Simulation summary

crystal  space group  system  functional  remark  S at carrier concentration 1e+18 cm⁻³ and T = 600 K [μV/K]  S at carrier concentration 1e+19 cm⁻³ and T = 600 K [μV/K]  S at carrier concentration 1e+20 cm⁻³ and T = 600 K [μV/K]  S at carrier concentration 1e+21 cm⁻³ and T = 600 K [μV/K]
GaCa3N3  P63/m, No. 176  free holes  r2SCAN+SOC  The undoped crystal's own electrons and holes change the coefficient by 10 μV/K or more up to 10¹⁸ per cm³ at 900 K, and the second set's often at heavier doping and lower temperature too. Those values hang on the gap, and on giving electrons and holes the same relaxation time. r2SCAN usually makes a gap too narrow. HSE06 gives these bands a gap of 1.86 eV  740  542  343  151